ZrAl2Ge (zirconium aluminum germanide) in I-4m2; DFT (r2SCAN); unit cell volume: 136.6 Å³; number of formula units Z: 2